Simulation summary

With r2SCAN, we obtain for ZrOsP (Pnma, #62) an elastic shear modulus of 124 GPa, a Young's modulus (Y) of 317 GPa, a Poisson coefficient of 0.28, a density of 11.3 g/cm3, a K of 241 GPa and an AU of 0.09.